AM05 predicts that antiperovskite La3InN (Pm-3m) has a volume of the conventional unit cell of 132.7 Å³ and a number of atoms in the cell of 5.
r²SCAN gives BaMg2PtAu (I4mm) a volume of the unit cell (10 atoms) of 239.0 Å³.
SevenNet-0 (machine-learned potential) predicts that cubic Laves phase Au2Bi has a unit cell volume (Z = 8) of 533.1 Å³ and a volume per atom of 22.21 Å³.
r²SCAN predicts that SrTi2RuSb (P4/nmm) has a unit-cell volume (Z = 2) of 224.2 Å³ and a volume per atom of 22.42 Å³.
HSE06+D3 gives HfSn2S4Se2 (Cm) a unit cell volume of 442.1 Å³ and a number of formula units Z of 2.
r2SCAN+rVV10 gives ZrTe3 (zirconium tritelluride) (P2_1/m) a unit cell volume of 237.1 Å³ and a number of atoms in the cell of 8.
GGA-PBE predicts that BaSrTi2O6 (P4/mmm) has a cell volume V of 126.8 Å³ and a number of atoms in the cell of 10.
GGA-PBEsol gives ordered Mg0.25Zn0.75S0.5Se0.5 (P3m1) a conventional cell volume of 173.0 Å³, a number of atoms in the cell of 8 and a volume per atom of 21.62 Å³.